Computed values

Calculations on YScTe2SeS [P1] (temperature: 600, bands: hse06, carriers: holes, doping: 19) with r2SCAN's bands fitted to HSE06's (with spin-orbit coupling) yield a bandgap of the input band structure (HSE06 with SOC) of 0.67 eV.
Calculations on Bi3InTe6 [R3m] with r2SCAN's bands fitted to HSE06's (with spin-orbit coupling) yield a bandgap of the input band structure (HSE06 with SOC) of 0.05 eV.